Calculated properties

Compound; Symmetry; Theory; Mean net atomic charge of Y from Bader analysis [e]; Mean net atomic charge of Mg from Bader analysis [e]; Mean net atomic charge of Ag from Bader analysis [e]
tetragonal Y4MgAg5 intermetallic; P4/mmm; r2SCAN; 1.59; 1.48; -1.57